Computed values

* Ti2Co6B (space group No. 225), (110) face, terminated by 2 Co, with Ti2Co2B beneath: DFT-r2SCAN workfunction 4.6 eV